Computed values

At the r2SCAN level, GaN, doped with 10^17 cm⁻³ Zn, grown at 980 °C with anion share 0.8 shows a Fermi energy εF at a temperature of 300 K of 0.225 eV.
According to r2SCAN, cubic GaN with 30% cubic AlN, doped with 10^16.5 cm⁻³ Mg and 10^15 cm⁻³ P, grown at 1400 °C with anion share 1 and 10^−1 bar of hydrogen, annealed at 800 °C (remark: hydrogen from H2 or its compound with the anion, whichever gives it the lower chemical potential) has a Fermi energy εF at a temperature of 300 K of 0.231 eV.